Simulation summary

compound  space group  case  theory  remark  result
germanium triphosphide (GeP₃)  R3̄m, no. 166  -  r²SCAN+rVV10, quasi-harmonic to first order, at constant pressure, with the electrons' part, if any  -  heat capacity at constant pressure at 300 K by r2SCAN 88.8 J/(mol K)
intermetallic Y₃Co₈Al  R3m, no. 160  -  r²SCAN  -  energy above hull 87 meV/atom; cohesive energy 4.60 eV/atom; states at Fermi level 0.97 per eV per atom; unenhanced Sommerfeld coefficient 27.5 mJ/(mol K²); density 7.17 g/cm³
PrAuSn  P63mc  -  r²SCAN  4f levels left out  energy above hull 14 meV/atom; states at Fermi level 0.15 per eV per atom; unenhanced Sommerfeld coefficient 1.05 mJ/(mol K²); density 9.92 g/cm³; formation energy with spin-orbit coupling -0.918 eV/atom
intermetallic Rh₃NiGa₂  P3̄m1, no. 164  uniaxial [11̄00] strain of -3%, laterally clamped  PBEsol+DMFT  -  electronic heat capacity coefficient γ 26.136 mJ/(mol K²)